Calculated properties

crystal	space group	functional	remark	lattice contribution to the c-axis thermal conductivity at 300 K [W/mK]
MgHgZn2Te4	R3m, no. 160	DFT (r2SCAN)	doubtful: two programs disagree under PBEsol	0.911
Zn7S5Te2	R3m, no. 160	DFT-PBEsol	doubtful	5.712